First-principles data

Task: estimate the DFT-r2SCAN result for La2Ag2Ti3O10 (I4/mmm).
Answer: electron effective mass mn* (density of states) 1.2 m₀, NC (300 K) 3.2e+19 cm⁻³, energy distance from the lowest conduction band to the next 0.31 eV, mh* 3.4 m₀, hole DOS mass mdh 16 m₀ and effective density of states in the valence band at 300 K 1.6e+21 cm⁻³

Task: estimate the DFT-r2SCAN result for LiMgIrH6 (No. 215).
Answer: electron effective mass mn* (density of states) 1.2 m₀, NC (300 K) 3.4e+19 cm⁻³, energy distance from the lowest conduction band to the next 0.00 eV, mh* 1.6 m₀, hole DOS mass mdh 7.4 m₀ and effective density of states in the valence band at 300 K 5e+20 cm⁻³

Q: What does r2SCAN+rVV10 give for Cs3HoY2Se6 (C2/m)?
A: The electron effective mass mn* (density of states) is 1.2 m₀, the NC (300 K) is 3.2e+19 cm⁻³, the energy distance from the lowest conduction band to the next is 0.47 eV, the mh* is 0.79 m₀, the hole DOS mass mdh is 1.5 m₀ and the effective density of states in the valence band at 300 K is 4.6e+19 cm⁻³.

Task: estimate the r2SCAN+U result for YAcCr2O8 (No. 22).
Answer: electron effective mass mn* (density of states) 5.4 m₀, NC (300 K) 3.2e+20 cm⁻³, separation between the lowest conduction band and the next one of the same spin 0.01 eV, separation between the spin-up and spin-down conduction band minima 0.75 eV, mh* 7.1 m₀ and hole DOS mass mdh 11 m₀

Task: estimate the r2SCAN+rVV10 result for KTl2NdBr6 (R3).
Answer: electron effective mass mn* (density of states) 4.2 m₀, NC (300 K) 2.2e+20 cm⁻³, energy distance from the lowest conduction band to the next 0.09 eV, mh* 4.1 m₀, hole DOS mass mdh 3.7 m₀ and effective density of states in the valence band at 300 K 1.8e+20 cm⁻³

Task: estimate the r2SCAN+rVV10 result for Tl2HgSnSe4 (No. 121).
Answer: electron effective mass mn* (density of states) 0.64 m₀, NC (300 K) 1.3e+19 cm⁻³, energy distance from the lowest conduction band to the next 1.37 eV, mh* 0.51 m₀, hole DOS mass mdh 0.58 m₀ and effective density of states in the valence band at 300 K 1.1e+19 cm⁻³

Task: estimate the DFT-r2SCAN result for HfSn(BO3)2 (No. 148).
Answer: electron effective mass mn* (density of states) 2.8 m₀, NC (300 K) 1.2e+20 cm⁻³, energy distance from the lowest conduction band to the next 0.31 eV, mh* 1.7 m₀, hole DOS mass mdh 5.2 m₀ and effective density of states in the valence band at 300 K 3e+20 cm⁻³

Q: What does r2SCAN+U+rVV10 give for KNiCoCl6 (No. 149)?
A: The electron effective mass mn* (density of states) is 19 m₀, the NC (300 K) is 2e+21 cm⁻³, the separation between the lowest conduction band and the next one of the same spin is 0.02 eV, the separation between the spin-up and spin-down conduction band minima is 0.00 eV, the mh* is 6.8 m₀ and the hole DOS mass mdh is 8.7 m₀.

Task: estimate the DFT-r2SCAN result for KVO2(SeO4)·H2O (P21/c).
Answer: electron effective mass mn* (density of states) 4.7 m₀, NC (300 K) 2.5e+20 cm⁻³, energy distance from the lowest conduction band to the next 0.00 eV, mh* 15 m₀, hole DOS mass mdh 14 m₀ and effective density of states in the valence band at 300 K 1.3e+21 cm⁻³

Task: estimate the DFT-r2SCAN result for SrZrWO6 (No. 163).
Answer: electron effective mass mn* (density of states) 2.8 m₀, NC (300 K) 1.2e+20 cm⁻³, energy distance from the lowest conduction band to the next 0.03 eV, mh* 3.4 m₀, hole DOS mass mdh 6.5 m₀ and effective density of states in the valence band at 300 K 4.2e+20 cm⁻³

Q: What does r2SCAN+rVV10 give for RbAgZnSe2 (No. 67)?
A: The electron effective mass mn* (density of states) is 0.28 m₀, the NC (300 K) is 3.6e+18 cm⁻³, the energy distance from the lowest conduction band to the next is 0.78 eV, the mh* is 0.72 m₀, the hole DOS mass mdh is 1.0 m₀ and the effective density of states in the valence band at 300 K is 2.6e+19 cm⁻³.

Q: What does r2SCAN+rVV10 give for La3InTe6 (No. 36)?
A: The electron effective mass mn* (density of states) is 1.2 m₀, the NC (300 K) is 3.2e+19 cm⁻³, the energy distance from the lowest conduction band to the next is 0.08 eV, the mh* is 0.55 m₀, the hole DOS mass mdh is 1.0 m₀ and the effective density of states in the valence band at 300 K is 2.5e+19 cm⁻³.